Compound, Symmetry, Method, Result
tetragonal Ba2 O6 Ti1 Zr1, P4mm, GGA-PBEsol, cell volume V 138.1 Å³; number of formula units Z 1
orthorhombic Hf2 N1 Ti1, Immm, r²SCAN, unit cell volume (8 atoms) 129.8 Å³; volume per atom 16.22 Å³
tetragonal Al1 In1 N4 Sc2, P-4m2, GGA-PBEsol, unit cell volume 108.2 Å³; number of formula units Z 1
tetragonal Fe4 Hf5 Ru1, P4/mmm, r²SCAN, cell volume V 157.4 Å³; number of formula units Z 1
baddeleyite (ZrO2), -, GGA-PBE, conventional cell volume 144.4 Å³; number of atoms in the cell 12
trigonal C1 Si5, P3m1, r²SCAN, unit cell volume (Z = 2) 199.8 Å³
rhombohedral Mn3 O6 S1, R3, MACE-MPA-0 (machine-learned potential), "cell volume (hexagonal axes, Z = 3) 318.6 Å³"
orthorhombic Ag1 Ca2 La1 Se4, Cmmm, GGA-PBEsol, cell volume V 406.8 Å³; number of formula units Z 2; volume per atom 25.43 Å³
tetragonal Ag1 Al1 Se4 Ti1, I-4, r²SCAN, conventional cell volume 370.5 Å³; number of formula units Z 2
tetragonal Fe3 Ni2 Pt1, P4/mmm, GGA-PBE, unit cell volume 73.78 Å³; number of formula units Z 1
tetragonal Al2 Co1 Ni2, I4/mmm, MACE-MPA-0 (machine-learned potential), cell volume V 115.9 Å³; number of atoms in the cell 10; volume per atom 11.59 Å³
corundum-type In2S3, -, PET-OMAD-S (machine-learned potential), "unit-cell volume (hexagonal axes, Z = 6) 659.5 Å³; volume per atom 21.98 Å³"